| formula | space group | functional | unit-cell volume (16 atoms) [Å³] |
|---|---|---|---|
| ReWN2 | P6_3/mmc | DFT-r2SCAN | 166.7 |